Simulation summary

According to DFT (r2SCAN), Nb7Pd14PtAu5 (Cm) has a density of 12.81 g/cm3, an energy above the convex hull of competing phases of 69 meV atom⁻¹, a cohesive energy per atom of 4.98 eV atom⁻¹ and a total density of states (TDOS) at EF of 0.59 per eV per atom. According to DFT (r2SCAN), NpOs2Si2 (I4/mmm, #139) has a density of 13.2 g/cm3. According to DFT (r2SCAN), Ba6MgIn (I4/mmm) has a density of 3.71 g/cm3. At the DFT (r2SCAN) level, BaAu5 (P6/mmm, #191) shows a density of 13.90 g/cm3, a mean NN distance of 2.907 Å, a lattice constant a of 5.881 Å, a cell parameter along the c axis of 4.476 Å and an avg. distance from Au to its 6 NNs of 2.835 Å. As measured, BaAu5 (P6/mmm) has a = 5.69, c = 4.54 Å (CaZn5 type). According to DFT (r2SCAN), RuCrCoGa (F-43m) (remark: doubtful) has a density of 9.402 g/cm3, a mean NN distance of 2.528 Å, a lattice constant a of 5.839 Å and a mean bond length between the Cr site and its 8 nearest neighbours of 2.528 Å. According to r2SCAN+U, holmium orthoferrite (HoFeO3) has a density of 8.01 g/cm3 and an energy above the convex hull of competing phases of -16 meV atom⁻¹. As measured, it has a density of 7.96 g/cm³ (orthorhombic perovskite). According to r2SCAN+rVV10, RbK2AgAl4O8 (P2_12_12_1, #19) has a density of 3.80 g/cm3, an energy above the convex hull of competing phases of 40 meV atom⁻¹ and a cohesive energy per atom of 5.38 eV atom⁻¹. According to r2SCAN+rVV10, 39.7Ta2O5–52.9TiO2–7.4Bi2O3 glass (mol%) (remark: a learned potential made the glass) has a density of 6.81 g/cm3. At the DFT (r2SCAN) level, MgTaCu2 (P4/mmm, #123) shows a density of 9.280 g/cm3, a mean NN distance of 2.713 Å, a lattice constant a of 2.874 Å, a cell parameter along the c axis of 7.201 Å and a mean bond length between the Cu site and its 14 nearest neighbours of 2.887 Å. At the DFT (r2SCAN) level, M'-type gadolinium tantalate shows a density of 8.81 g/cm3, an energy above the convex hull of competing phases of -62 meV atom⁻¹ and a cohesive energy per atom of 7.38 eV atom⁻¹. At the r2SCAN+rVV10 level, 37.6Al2O3–49.6HfO2–12.8Y2O3 glass (mol%) (remark: a learned potential made the glass) shows a density of 5.97 g/cm3. At the DFT (r2SCAN) level, Ga3AsS3 (Pmm2, #25) shows a density of 4.00 g/cm3, an energy above the convex hull of competing phases of 19 meV atom⁻¹ and a cohesive energy per atom of 3.58 eV atom⁻¹.